Simulation summary

We ran r²SCAN on ZrCuGa (P63/mmc) (remark: has imaginary modes; without LO-TO splitting) and found that its maximum zone-center phonon frequency (no LO-TO splitting) is 252 cm⁻¹.

We ran optB88-vdW on SrRuRhAs2 (I-4m2) (remark: without LO-TO splitting) and found that its maximum zone-center phonon frequency (no LO-TO splitting) is 255 cm⁻¹.

We ran PET-OMat-S (machine-learned potential) on Hf2N2Se (P6_3/mmc) (under biaxial strain of +0.75% in the (0001) plane) (remark: without LO-TO splitting) and found that its maximum zone-center phonon frequency (no LO-TO splitting) is 652 cm⁻¹.

When Sn4GeSe5 (I4) is calculated with r2SCAN+rVV10 (remark: has imaginary modes; without LO-TO splitting), the maximum zone-center phonon frequency (no LO-TO splitting) is 159 cm⁻¹.